DFT results

At the r²SCAN level, monoclinic Eu3Sc2Sb3O14 [Cm] shows a volume of the conventional unit cell (Z = 2) of 574.2 Å³ and a volume per atom of 13.05 Å³.

According to rigid-ion Morse (force field), tetragonal Ba2TiZrO6 [P4mm] (remark: doubtful) has a volume of the conventional unit cell of 137.7 Å³ and a number of formula units Z of 1.